Simulation summary

Heusler Co₂MnSi by DFT-PBEsol -> net magnetic moment 5.0 μB per formula unit